First-principles data

Crystal  System  Functional  Remark  Minimum stable defect charge q [e]
rutile (TiO₂)  Ti vacancy  hybrid DFT (HSE06)  sensitive to the host's soft mode; shallow levels aren't counted  -4
monoclinic ZrO₂  defect pair of the Zr vacancy and a F-on-O substitution  hybrid DFT (HSE06)  F_O–v_Zr can rearrange into a lower defect; shallow levels aren't counted  -3
4H-SiC  defect pair of an As-on-Si substitution and an As-on-Si substitution  hybrid DFT (HSE06)  a level of As_Si–As_Si(0) may be missing; shallow levels aren't counted  0